First-principles data

Hf5Al2C3 (R-3m) | PET-OMat-S (machine-learned potential) | cell volume V (hexagonal axes) 478.2 Å³ | number of atoms in the cell 30
SrZn2MoN4 (No. 7) | DFT-r2SCAN | cell volume V (Z = 2) 225.4 Å³
MoSTe (No. 164) | SevenNet-0+D3(BJ) (machine-learned potential) | cell volume V (6 atoms) 120.2 Å³
InGa4N5 (No. 8) | DFT-r2SCAN | cell volume V 243.8 Å³ | number of formula units Z 2
hcp titanium | DFT-PBE | cell volume V 34.82 Å³ | number of atoms in the cell 2
Pb3HgTe4 (No. 65) | BEEF-vdW | cell volume V (16 atoms) 561.9 Å³
B1 zinc oxide | PBE+D3(BJ) | cell volume V 78.97 Å³ | number of atoms in the cell 8
Zr4CoNi (No. 97) | mBEEF | cell volume V (12 atoms) 215.1 Å³ | volume per atom 17.92 Å³
TlRh5S8 (No. 2) | DFT-r2SCAN | cell volume V 527.0 Å³ | number of formula units Z 2
Pb2TiHfO6 (No. 123) | MACE-MPA-0 (machine-learned potential) | cell volume V 135.1 Å³ | number of formula units Z 1
Y3Ru2Ge3 (Cmcm) | DFT-r2SCAN | cell volume V 642.6 Å³ | number of formula units Z 4 | volume per atom 20.08 Å³
Mg3MnScN4 (No. 10) | DFT-r2SCAN | cell volume V (Z = 2) 215.1 Å³ | volume per atom 11.95 Å³
LiBiSiO4 (No. 62) | DFT-HSE06 | cell volume V (Z = 4) 352.0 Å³ | volume per atom 12.57 Å³
SrLaRu2O6 (No. 31) | DFT-r2SCAN | cell volume V 246.0 Å³ | number of atoms in the cell 20
HfAu (P4/nmm) | vdW-DF-cx | cell volume V 75.44 Å³ | number of formula units Z 2
HfZr2W3N6 (P3) | DFT-r2SCAN | cell volume V (Z = 1) 140.0 Å³ | volume per atom 11.66 Å³